With PET-OMAD-S (machine-learned potential), we obtain for Sn$_5$Si$_7$ (space group Cm, no. 8) a bulk modulus B of 50 GPa. Calculations on Ba$_2$Mg$_{12}$Pt$_7$ (space group P-6, no. 174) with r²SCAN yield a bulk modulus B of 71 GPa. Calculations on Mg2CuSi2 (space group P4/mbm) with PET-OMAD-S (machine-learned potential) yield a bulk modulus B of 79 GPa. With r²SCAN, we obtain for Rh$_3$Sn (space group I4/mmm, no. 139) a bulk modulus B of 222 GPa. Calculations on Ni$_7$Al (space group I4/mmm, no. 139) with SevenNet-l3i5 (machine-learned potential) yield a bulk modulus B of 194 GPa. With r²SCAN+rVV10, we obtain for Y$_2$As (space group Pnma, no. 62) a bulk modulus B of 65 GPa. With r²SCAN, we obtain for Sr$_2$PbZr$_3$O$_9$ (space group Pnma, no. 62) a bulk modulus B of 142 GPa. Calculations on ThHfN$_2$ (space group R-3m, no. 166) with r²SCAN yield a bulk modulus B of 217 GPa. Calculations on BeCu2I4 (space group I-42m) with PBEsol yield a bulk modulus B of 27 GPa. Calculations on Rh$_3$Cu$_5$ (space group R-3m, no. 166) with r²SCAN yield a bulk modulus B of 196 GPa. With SevenNet-0 (machine-learned potential), we obtain for Rb$_4$SnP$_2$ (space group R-3m, no. 166) a bulk modulus B of 12 GPa. With r²SCAN, we obtain for La$_4$Ti$_2$W$_7$O$_{27}$ (space group P321, no. 150) a bulk modulus B of 217 GPa. Calculations on TaAu$_3$ (space group Pmmn, no. 59) with PET-OMat-S (machine-learned potential) yield a bulk modulus B of 168 GPa. With r²SCAN+U, we obtain for Ca$_3$NiTiO$_6$ (space group R-3c, no. 167) a bulk modulus B of 121 GPa. With r²SCAN, we obtain for FePd$_4$Cu$_4$ (space group I4/mmm, no. 139) a bulk modulus B of 173 GPa. With r²SCAN, we obtain for PdPtAgGa (space group P4mm, no. 99) a bulk modulus B of 160 GPa. Calculations on calcium ferrite-type NaTi$_2$O$_4$ with r²SCAN yield a bulk modulus B of 157 GPa. Calculations on D019 Fe$_3$Sn with r²SCAN yield a bulk modulus B of 115 GPa. Calculations on Ti4Cu9Zn3 (space group Pm-3m) with r²SCAN yield a bulk modulus B of 150 GPa. Calculations on MgNb$_6$O$_{16}$ (space group P1, no. 1) with r²SCAN yield a bulk modulus B of 167 GPa. With r²SCAN, we obtain for Ti6IrSb (space group Pm-3) a bulk modulus B of 144 GPa. Calculations on ScCo2Si2 (space group I4/mmm) with r²SCAN yield a bulk modulus B of 172 GPa. With PBEsol, we obtain for Sr$_2$Cu (space group Pnnm, no. 58) a bulk modulus B of 20 GPa. Calculations on Ni$_5$Cu$_3$Zn$_3$ (space group P1, no. 1) with r²SCAN yield a bulk modulus B of 174 GPa. With r²SCAN+rVV10, we obtain for RbSb (space group P2$_1$2$_1$2$_1$, no. 19) a bulk modulus B of 15 GPa. Calculations on Ca$_3$Ni$_7$B$_2$ (space group R-3m, no. 166) with r²SCAN yield a bulk modulus B of 114 GPa. With r²SCAN, we obtain for TiRuCu (space group I4mm, no. 107) a bulk modulus B of 189 GPa. Calculations on Pd$_3$AuIn (space group Cmcm, no. 63) with PBEsol yield a bulk modulus B of 159 GPa. With r²SCAN, we obtain for Sc$_3$NiGa$_3$Si$_2$ (space group P-62m, no. 189) a bulk modulus B of 110 GPa. With r²SCAN+rVV10, we obtain for GeSb2Te4 (space group R3m) a bulk modulus B of 33 GPa. With r²SCAN, we obtain for Ta$_2$Rh$_3$Ir$_3$ (space group Pmmm, no. 47) a bulk modulus B of 318 GPa. With HSE06, we obtain for TaCoGe (space group P4/nmm, no. 129) a bulk modulus B of 231 GPa.